Calculated properties

compound	symmetry	method	remark	result
thorium dodecaboride (ThB<sub>12</sub>)	Fm-3m, No. 225	DFT (r2SCAN)	-	magnetic moment per formula unit 0.00 μB
YRuGa<sub>2</sub>	Pnma, No. 62	DFT-PBEsol	-	total spin moment 0.00 μB/formula unit
Rb<sub>2</sub>ZrTe<sub>3</sub>	P2<sub>1</sub>/c, No. 14	r2SCAN+rVV10	-	net moment per formula unit 0.00 μB
Fe<sub>2</sub>PtPd<sub>9</sub>	P4/mmm, No. 123	DFT-PBE	another spin order may be lower	net moment per formula unit 9.44 μB
MnBi2Te4	R-3m	SCAN	other calculations of this phase find no net moment	net magnetic moment per formula unit 5.00 μB
tetragonal Ba<sub>2</sub>YCu<sub>3</sub>O<sub>6</sub>	P4/mmm, No. 123	DFT (r2SCAN)	-	net magnetic moment 0.00 μB per formula unit
CuNiO2	R-3m	DFT (r2SCAN)	-	magnetic moment per formula unit 1.0 μB
MoWFe<sub>2</sub>Ga<sub>4</sub>Ge<sub>4</sub>	I-42m, No. 121	LDA (VWN)	another spin order may be lower	net moment per formula unit 4.10 μB
MgVO<sub>3</sub>	Cmcm, No. 63	mBJ	other calculations of this phase find no net moment	total spin moment 1.0 μB/formula unit
Sn<sub>2</sub>NiF<sub>6</sub>	P-3, No. 147	rVV10+SOC	other calculations of this phase find no net moment	magnetic moment 2.00 μB/formula unit
Ti<sub>2</sub>Co<sub>3</sub>Ga	P-3m1, No. 164	r2SCAN+rVV10	-	magnetic moment 2.00 μB per formula unit
Ga<sub>2</sub>TiO<sub>5</sub>	Cmcm, No. 63	hybrid DFT (HSE06)	-	total magnetic moment per formula unit 0.00 μB
SrCaW<sub>2</sub>O<sub>8</sub>	I-4, No. 82	DFT (r2SCAN)	-	magnetic moment 0.00 μB per formula unit
Sr2MnTaO6	P21/c	r2SCAN+U	-	net magnetic moment 0.00 μB per formula unit
C40 tantalum digermanide	-	DFT-PBEsol	-	total magnetic moment per formula unit 0.00 μB
Sc5GaS4	I4/m	r2SCAN+rVV10	-	net magnetic moment 0.00 μB/formula unit
Ga<sub>4</sub>SnSb<sub>2</sub>Te	P-4m2, No. 115	r2SCAN+rVV10	-	total magnetic moment per formula unit 0.00 μB
lanthanum trialuminide (LaAl<sub>3</sub>)	P-62m, No. 189	DFT (r2SCAN)	-	net moment per formula unit 0.00 μB
MnCo<sub>6</sub>Ni<sub>5</sub>	P3m1, No. 156	DFT (r2SCAN)	another spin order may be lower	magnetic moment 18.07 μB/formula unit
CrBi<sub>2</sub>SnO<sub>6</sub>	R3, No. 146	DFT-PBEsol	another spin order may be lower	magnetic moment per formula unit 3.20 μB
Sr<sub>3</sub>ZrFe<sub>2</sub>O<sub>9</sub>	P4/mmm, No. 123	DFT (r2SCAN)	another spin order may be lower	magnetic moment per formula unit 7.97 μB
NiAs-type chromium monotelluride	-	DFT (r2SCAN)	-	total spin moment 4.0 μB per formula unit
Ti<sub>2</sub>P	P-62m, No. 189	DFT (r2SCAN)	-	magnetic moment 0.00 μB/formula unit
TaVH<sub>2</sub>Se<sub>4</sub>	P-6m2, No. 187	r2SCAN+rVV10	-	total magnetic moment per formula unit 0.00 μB
Hf<sub>2</sub>N<sub>2</sub>Te	P6<sub>3</sub>/mmc, No. 194	DFT (r2SCAN)	-	magnetic moment 0.00 μB/formula unit
TiMnPb	P6<sub>3</sub>/mmc, No. 194	r2SCAN+rVV10	doubtful; another spin order may be lower	total magnetic moment per formula unit 2.03 μB
Pb3Bi2O3	P21/m	r2SCAN+rVV10	-	net moment 0.00 μB per formula unit
InSnBSe<sub>5</sub>	P1, No. 1	r2SCAN+rVV10	-	total magnetic moment 0.00 μB/formula unit
InW<sub>2</sub>N<sub>5</sub>	P2/m, No. 10	DFT (r2SCAN)	-	net magnetic moment 0.00 μB per formula unit
Sr6LaCuAl4Os4O24	P1	r2SCAN+U	-	total spin moment 0.00 μB/formula unit
Ni2In-type MnFeGe	P63/mmc	MGGAC	other calculations of this phase find no net moment	net magnetic moment 6.07 μB/formula unit
TaRu<sub>2</sub>Co<sub>3</sub>	P3m1, No. 156	DFT-PBEsol	another spin order may be lower	total spin moment 3.04 μB/formula unit